Simulation summary

Calculations on Ti3MoCo2Si2Ge (space group Imm2) with DFT (r2SCAN) yield a volume of the unit cell of 493.1 Å³ and a number of atoms in the cell of 36.
Calculations on La3As2Se (space group Immm) with DFT (r2SCAN) yield a cell volume V (Z = 2) of 351.7 Å³ and a volume per atom of 29.31 Å³.
With MACE-MPA-0 (machine-learned potential), we obtain for VMoN2 (space group P-6m2) a unit cell volume of 75.86 Å³ and a number of formula units Z of 2.
With DFT-PBE, we obtain for NiCoO2 (space group R-3m) a volume of the conventional unit cell (hexagonal axes) of 117.6 Å³ and a number of formula units Z of 3.
Calculations on YBiO2Se (space group Cmcm) with DFT (r2SCAN) yield a cell volume V of 359.8 Å³ and a number of atoms in the cell of 20.
Calculations on NaC10NF14 (space group P-1) with DFT (r2SCAN) yield a conventional cell volume (Z = 2) of 626.6 Å³ and a volume per atom of 12.05 Å³.
With DFT (LDA), we obtain for FeTlAl (space group I4mm) (remark: doubtful) a unit cell volume of 91.47 Å³ and a number of formula units Z of 2.
With PET-MAD-S 1.6 (machine-learned potential), we obtain for antiperovskite Ca3PbO (space group Pm-3m) a cell volume V (Z = 1) of 113.6 Å³.
Calculations on Ni4TiSi3 (space group R3) with DFT (r2SCAN) yield a volume of the conventional unit cell (hexagonal axes) of 282.0 Å³ and a number of formula units Z of 3.
Calculations on sodium wolframate (space group Cmcm) with PET-OMat-S (machine-learned potential) yield a volume of the conventional unit cell of 449.3 Å³ and a number of atoms in the cell of 28.
With r2SCAN+rVV10, we obtain for Ba3AlAs3 (space group Cmce) a cell volume V (Z = 8) of 1815 Å³.
Calculations on Ca2ThI6 (space group C2/m) with r2SCAN+rVV10 yield a unit cell volume of 699.1 Å³ and a number of atoms in the cell of 18.
With SOGGA11, we obtain for Na4Be4AsP3 (space group Imm2) a conventional cell volume of 443.5 Å³ and a number of atoms in the cell of 24.
With r2SCAN+rVV10, we obtain for cubic perovskite thallium manganese trichloride a cell volume V of 122.3 Å³ and a number of atoms in the cell of 5.
Calculations on defect stannite zinc selenogallate (space group I-42m) with PET-OMat-S+D3(BJ) (machine-learned potential) yield a unit cell volume (Z = 2) of 330.6 Å³.
With DFT-PBEsol, we obtain for Ta3AuZn2 (space group P4/mmm) a cell volume (Z = 1) of 95.60 Å³.